DFT results

At the HSE06 with spin-orbit coupling where it matters, at 300 K level, α-GaGeTe shows a valence-band DOS effective mass md* from HSE06 of 0.28 mₑ.

At the HSE06 with spin-orbit coupling where it matters, at 300 K level, Be2(NH3)B2N2F4 (P3) shows a valence-band DOS effective mass md* from HSE06 of 1.69 mₑ.